Simulation summary

| formula | symmetry | method | result |
|---|---|---|---|
| BaNb4O5F | P4/mmm | r2SCAN | nearest-neighbour Nb–O distance 2.11 Å; nearest-neighbour Nb–F distance 2.21 Å; nearest-neighbour Ba–O distance 2.90 Å |
| SrZn$_3$Ga | I4mm | r2SCAN | nearest-neighbour Zn–Ga distance 2.57 Å; nearest-neighbour Sr–Zn distance 3.33 Å |
| HfTi5 | P-62m | r2SCAN | distance between nearest titanium atoms 2.89 Å; nearest-neighbour Hf–Ti distance 2.96 Å |
| La3YMg | C2/m | r2SCAN | distance between nearest magnesium atoms 2.95 Å; nearest-neighbour Y–Mg distance 3.30 Å; nearest-neighbour La–Mg distance 3.36 Å; distance between nearest lanthanum atoms 3.55 Å |
| GdNiBr | P$\bar{3}$m1 | r2SCAN+rVV10 | distance between nearest nickel atoms 2.28 Å; nearest-neighbour Gd–Ni distance 2.91 Å; nearest-neighbour Gd–Br distance 2.97 Å |
| In$_5$Al | I4/mcm | r2SCAN | nearest-neighbour In–Al distance 3.01 Å |
| La5YSn3 | P63/mcm | r2SCAN | nearest-neighbour La–Sn distance 3.25 Å; distance between nearest lanthanum atoms 3.44 Å; distance between nearest yttrium atoms 3.44 Å |
| LaIr2SnSb | P4/nmm | r2SCAN | nearest-neighbour Ir–Sb distance 2.61 Å; nearest-neighbour Ir–Sn distance 2.62 Å; nearest-neighbour La–Sn distance 3.47 Å |
| LiCuCrF6 | C2/c | r2SCAN+U | nearest-neighbour Cr–F distance 1.88 Å; nearest-neighbour Li–F distance 1.90 Å; nearest-neighbour Cu–F distance 1.94 Å |
| Dy$_2$Ni$_2$In | Cmmm | r2SCAN | distance between nearest nickel atoms 2.40 Å; nearest-neighbour Dy–Ni distance 2.80 Å; nearest-neighbour Ni–In distance 2.84 Å |
| BaMg5Au3 | Cmcm | r2SCAN | nearest-neighbour Mg–Au distance 2.69 Å; nearest-neighbour Ba–Au distance 3.59 Å |
| FrSnSbTe$_3$ | P2$_1$/m | r2SCAN+rVV10 | nearest-neighbour Sn–Te distance 2.86 Å; nearest-neighbour Sb–Te distance 2.94 Å; nearest-neighbour Fr–Te distance 3.89 Å |
| GaCrTaO$_6$ | P4$_2$nm | r2SCAN | nearest-neighbour Cr–O distance 1.89 Å; nearest-neighbour Ta–O distance 1.95 Å; nearest-neighbour Ga–O distance 1.96 Å |
| TlPdF$_6$ | P$\bar{1}$ | r2SCAN | nearest-neighbour Pd–F distance 1.96 Å; nearest-neighbour Tl–F distance 2.09 Å |
| TiNb$_2$Sn | Ama2 | r2SCAN | distance between nearest niobium atoms 2.62 Å; nearest-neighbour Ti–Nb distance 2.62 Å; nearest-neighbour Ti–Sn distance 2.93 Å |
| CaMg2Ru | Cmcm | r2SCAN | nearest-neighbour Mg–Ru distance 2.72 Å; nearest-neighbour Ca–Ru distance 2.98 Å |
| Rb$_3$LiPb$_2$F$_9$ | P$\bar{3}$m1 | r2SCAN | nearest-neighbour Li–F distance 2.10 Å; nearest-neighbour Pb–F distance 2.26 Å; nearest-neighbour Rb–F distance 3.03 Å |
| LaCrPoO$_6$ | P$\bar{3}$1c | r2SCAN | nearest-neighbour Cr–O distance 1.96 Å; nearest-neighbour Po–O distance 2.08 Å; nearest-neighbour La–O distance 2.45 Å |
| La$_2$Mg$_3$SiP$_6$ | Pnma | r2SCAN | distance between nearest phosphorus atoms 2.22 Å; nearest-neighbour Si–P distance 2.26 Å; nearest-neighbour Mg–P distance 2.53 Å; nearest-neighbour La–P distance 2.94 Å |
| BaAu$_3$Al | Immm | r2SCAN | nearest-neighbour Au–Al distance 2.46 Å; nearest-neighbour Ba–Au distance 3.46 Å |
| fergusonite DyNbO$_4$ | - | r2SCAN | nearest-neighbour Nb–O distance 1.85 Å; nearest-neighbour Dy–O distance 2.31 Å |
| C$_2$H$_6$CsF$_2$Ga | C2/c | r2SCAN+rVV10 | nearest-neighbour C–H distance 1.09 Å; nearest-neighbour Ga–F distance 1.86 Å; nearest-neighbour Cs–F distance 2.87 Å |
| KInW2O8 | P-3m1 | r2SCAN | nearest-neighbour W–O distance 1.74 Å; nearest-neighbour In–O distance 2.13 Å; nearest-neighbour K–O distance 2.84 Å |
| KGaCl$_3$ | P2$_1$/c | r2SCAN+rVV10 | nearest-neighbour Ga–Cl distance 2.22 Å; nearest-neighbour K–Cl distance 3.13 Å |
| Rb$_2$Mg$_3$Br$_8$ | C2/m | r2SCAN+rVV10 | nearest-neighbour Mg–Br distance 2.63 Å; nearest-neighbour Rb–Br distance 3.32 Å |
| Sr$_2$Ru$_2$BP$_2$ | C2/m | r2SCAN | nearest-neighbour Ru–B distance 1.95 Å; nearest-neighbour Ru–P distance 2.33 Å; nearest-neighbour Sr–B distance 2.87 Å |
| La$_5$NiIn$_2$ | Pbam | r2SCAN | nearest-neighbour La–Ni distance 2.69 Å; nearest-neighbour La–In distance 3.36 Å |
| CuMnTe$_4$ | P2$_1$/c | r2SCAN+rVV10 | nearest-neighbour Cu–Te distance 2.75 Å; distance between nearest tellurium atoms 2.78 Å; nearest-neighbour Mn–Te distance 2.83 Å |
| CsNpSe$_2$F | P2$_1$/m | r2SCAN+rVV10 | nearest-neighbour Np–F distance 2.11 Å; nearest-neighbour Np–Se distance 2.80 Å; nearest-neighbour Cs–F distance 2.90 Å |
| PaSc₂NaO₆ | R3 | r2SCAN | nearest-neighbour Sc–O distance 2.06 Å; nearest-neighbour Pa–O distance 2.19 Å; nearest-neighbour Na–O distance 2.38 Å |
| MgAl$_6$O$_{10}$ | Cm | r2SCAN | nearest-neighbour Al–O distance 1.73 Å; nearest-neighbour Mg–O distance 1.87 Å |
| Ti4Zn2N | Fd-3m | r2SCAN | nearest-neighbour Ti–N distance 2.14 Å; nearest-neighbour Ti–Zn distance 2.53 Å |